DFT-r2SCAN predicts that the potassium manganese chromium fluoride K2MnCrF6 (I4/mmm) has a magnetic moment of 4.0 μB/formula unit.

DFT-r2SCAN gives MnPd3Ga2 (P4/mmm) (remark: other calculations of this phase find no net moment) a total spin moment per formula unit of 4.45 μB.

r²SCAN+rVV10 gives the nickel molybdenum selenide Ni2MoSe5 (P2/c) a net magnetic moment per formula unit of 0.28 μB.

DFT-PBEsol gives the titanium rhodium platinum nitride Ti13Rh4Pt15N6 (Pm-3m) a net moment of 0.00 μB per formula unit.

DFT-r2SCAN predicts that lithium aluminium hydride (P3121) has a net moment of 0.00 μB/formula unit.

DFT-PBE predicts that the barium lutetium copper selenide BaLuCuSe3 (Cmcm) has a net moment per formula unit of 0.00 μB.

r²SCAN+U predicts that the calcium manganese americium oxide Ca3Mn2AmO8 (P4mm) has a net magnetic moment of 6.00 μB/formula unit.

DFT-r2SCAN gives the titanium silver boride Ti3Ag2B4 (P-3m1) a total magnetic moment per formula unit of 0.00 μB.

PBE+U predicts that Gd2Ru4In17 (I-42m) has a total spin moment of 0.00 μB/formula unit.

DFT-r2SCAN predicts that VMnCo3Si (R3m) has a net magnetic moment of 6.10 μB per formula unit.

DFT-PBE predicts that the Sr-Y-Hg compound SrYHg2 (Fm-3m) has a magnetic moment of 0.00 μB per formula unit.

r²SCAN+rVV10 gives RbCo2TeO6 (Ama2) a magnetic moment of 0.00 μB/formula unit.